crystal; symmetry; functional; formation enthalpy [eV/atom]
VCo3Se4; P-43m; DFT-PBEsol; -0.4
KBaI3; Cmcm; r2SCAN+rVV10; -1.9